Computed values

Task: estimate the r²SCAN result for Ir2BeZn (space group P4/mmm).
Answer: crystal density 15.60 g/cm³, E$_{coh}$ per atom 5.23 eV/atom and N(E$_F$) 0.902 per eV per atom

Task: estimate the r²SCAN result for LiBe$_2$BO$_3$F$_2$ (space group R32).
Answer: crystal density 2.42 g/cm³, energy above the lowest-energy combination of other phases 136 meV per atom and E$_{coh}$ per atom 5.76 eV/atom

Task: estimate the r2SCAN+rVV10 result for TiBrF$_3$ (space group P4/mmm).
Answer: crystal density 3.36 g/cm³, energy above the lowest-energy combination of other phases 54 meV per atom and E$_{coh}$ per atom 4.83 eV/atom

Task: estimate the r²SCAN result for Co$_4$Si$_3$P (space group R3).
Answer: crystal density 6.93 g/cm³, energy above the lowest-energy combination of other phases 120 meV per atom, E$_{coh}$ per atom 4.91 eV/atom and N(E$_F$) 0.50 per eV per atom

Task: estimate the r²SCAN result for SnSrK$_2$I$_6$ (space group P2$_1$/c).
Answer: crystal density 3.94 g/cm³, energy above the lowest-energy combination of other phases 11 meV per atom and E$_{coh}$ per atom 2.85 eV/atom

Task: estimate the GGA-PBE result for TmSI (space group Pmmn).
Answer: crystal density 4.83 g/cm³ and energy above the lowest-energy combination of other phases -30 meV per atom

Q: What does r2SCAN+rVV10 give for B2As4O9 (space group P63)?
A: The crystal density is 3.41 g/cm³, the energy above the lowest-energy combination of other phases is 95 meV per atom and the E$_{coh}$ per atom is 5.00 eV/atom.

Q: What does r2SCAN+rVV10 give for Sn$_2$SrCl$_6$ (space group P3)?
A: The crystal density is 3.91 g/cm³, the energy above the lowest-energy combination of other phases is 26 meV per atom and the E$_{coh}$ per atom is 3.62 eV/atom.

Task: estimate the GGA-PBE result for PbIBr (space group R$\bar{3}$).
Answer: crystal density 3.66 g/cm³, energy above the lowest-energy combination of other phases 13 meV per atom and E$_{coh}$ per atom 2.67 eV/atom

When unstrained InP (zincblende, F-43m) is measured, the density is 4.78 g/cm³.
Task: estimate the GGA-PBEsol result for zincblende InP (+1.5% biaxial strain in the (001) plane).
Answer: crystal density 4.706 g/cm³, average nearest-neighbor distance 2.557 Å, shortest In–neighbor distance in the first coordination shell 2.557 Å, largest In–ligand distance in the first coordination shell 2.557 Å and relative change in the (001) interplanar spacing -1.694 %

Task: estimate the LDA result for Tl$_3$Mg$_3$Gd$_2$ (space group Fmmm).
Answer: crystal density 8.82 g/cm³ and N(E$_F$) 0.55 per eV per atom

Task: estimate the r²SCAN result for AlBAs$_2$ (space group I$\bar{4}$2d).
Answer: crystal density 4.35 g/cm³, energy above the lowest-energy combination of other phases 152 meV per atom and E$_{coh}$ per atom 4.10 eV/atom

Q: What does r²SCAN give for CrTiAs (space group P4/nmm)?
A: The crystal density is 6.47 g/cm³, the energy above the lowest-energy combination of other phases is 59 meV per atom, the E$_{coh}$ per atom is 4.33 eV/atom and the N(E$_F$) is 0.60 per eV per atom.

Q: What does r²SCAN give for Na2CdZnF6 (space group P21/c)?
A: The crystal density is 4.43 g/cm³ and the E$_{coh}$ per atom is 3.70 eV/atom.

Task: estimate the r²SCAN result for ScLi$_3$Cl$_6$ (space group C2/m).
Answer: crystal density 2.23 g/cm³, energy above the lowest-energy combination of other phases 3 meV per atom and E$_{coh}$ per atom 3.87 eV/atom

Task: estimate the r2SCAN+U result for CoSrKF$_6$ (space group P$\bar{1}$).
Answer: crystal density 4.01 g/cm³ and energy above the lowest-energy combination of other phases 33 meV per atom

Q: What does r²SCAN give for Pb$_2$Tl$_4$TmNa (space group I4/mmm)?
A: The crystal density is 10.76 g/cm³, the energy above the lowest-energy combination of other phases is 39 meV per atom and the N(E$_F$) is 0.39 per eV per atom.

Q: What does r²SCAN give for AuLaS$_2$ (space group R$\bar{3}$m)?
A: The crystal density is 5.33 g/cm³, the energy above the lowest-energy combination of other phases is 91 meV per atom and the E$_{coh}$ per atom is 4.84 eV/atom.

Task: estimate the r²SCAN result for Os$_3$As$_2$P$_4$ (space group Pnnm).
Answer: crystal density 10.03 g/cm³, energy above the lowest-energy combination of other phases 20 meV per atom and E$_{coh}$ per atom 5.33 eV/atom

Measurements on MnK2F6 (P63mc) find a density of 3.1 g/cm³ (hexagonal, X-ray diffraction).
Q: What does GGA-PBE give for hexagonal MnK$_2$F$_6$?
A: The crystal density is 2.91 g/cm³, the energy above the lowest-energy combination of other phases is -53 meV per atom and the E$_{coh}$ per atom is 4.11 eV/atom.

Task: estimate the r²SCAN result for Cd$_3$KCs$_2$ (space group P6$_3$/mmc).
Answer: crystal density 3.86 g/cm³, energy above the lowest-energy combination of other phases 91 meV per atom and N(E$_F$) 0.96 per eV per atom

Q: What does r2SCAN+U give for Li2MnFeO4 (space group C2/c)?
A: The crystal density is 4.27 g/cm³ and the energy above the lowest-energy combination of other phases is 30 meV per atom.

Q: What does r²SCAN give for Cd$_2$Eu (space group Imma)?
A: The crystal density is 7.62 g/cm³, the energy above the lowest-energy combination of other phases is -44 meV per atom, the E$_{coh}$ per atom is 1.82 eV/atom and the N(E$_F$) is 0.73 per eV per atom.

Task: estimate the r²SCAN result for ZnNa$_2$H$_4$ (space group Pmn2$_1$).
Answer: crystal density 1.91 g/cm³, energy above the lowest-energy combination of other phases 16 meV per atom and E$_{coh}$ per atom 2.07 eV/atom

Q: What does r²SCAN give for NbCa$_2$N$_3$ (space group P$\bar{1}$)?
A: The crystal density is 4.50 g/cm³, the energy above the lowest-energy combination of other phases is 26 meV per atom and the E$_{coh}$ per atom is 5.54 eV/atom.

Task: estimate the r²SCAN result for NbIr2B2 (space group Cc).
Answer: crystal density 14.36 g/cm³, E$_{coh}$ per atom 7.15 eV/atom and N(E$_F$) 0.38 per eV per atom

Q: What does r2SCAN+rVV10 give for BiBaO$_2$Cl (space group P4/mmm)?
A: The crystal density is 6.58 g/cm³, the energy above the lowest-energy combination of other phases is 142 meV per atom and the E$_{coh}$ per atom is 4.52 eV/atom.

Q: What does r2SCAN+rVV10 give for CsPbBr2Cl (space group Pnma)?
A: The crystal density is 4.71 g/cm³, the energy above the lowest-energy combination of other phases is 12 meV per atom and the E$_{coh}$ per atom is 3.23 eV/atom.

Q: What does r2SCAN+U give for CsFeO (space group I4/mmm)?
A: The crystal density is 4.26 g/cm³.

Task: estimate the GGA-PBE result for InNaS$_2$ (space group R$\bar{3}$m).
Answer: crystal density 3.88 g/cm³, energy above the lowest-energy combination of other phases 2 meV per atom and E$_{coh}$ per atom 3.26 eV/atom

Measurements on LuTaO4 (phase not stated) find a density of 9.75 g/cm³.
Task: estimate the r²SCAN result for M'-LuTaO4 (space group P2/c).
Answer: crystal density 9.73 g/cm³, energy above the lowest-energy combination of other phases -63 meV per atom and E$_{coh}$ per atom 7.43 eV/atom

Task: estimate the GGA-PBE result for tetragonal K2ZnF4 (potassium zinc fluoride) (space group I4/mmm).
Answer: crystal density 3.21 g/cm³, energy above the lowest-energy combination of other phases -6 meV per atom and E$_{coh}$ per atom 3.67 eV/atom